When NaGeSbO5 (100) (C2/c) is calculated with band alignment in G0W0 (on r2SCAN's bands) (remark: about 0.8 eV more on a face of like energy), the surface G0W0 ionization potential is 9.21 eV and the EA (G0W0, most stable surface) is 4.05 eV.